DFT results

According to r2SCAN, Sc4GaS5 [R-3m] has a volume of the conventional unit cell (hexagonal axes, 30 atoms) of 568.5 Å³ and a volume per atom of 18.95 Å³.